Simulation summary

| crystal | space group | system | functional | theoretical E_gap [eV] |
|---|---|---|---|---|
| C₁₆H₆N₄O₄ | P2₁, No. 4 | at 6 GPa | PBE0 | 2.32 |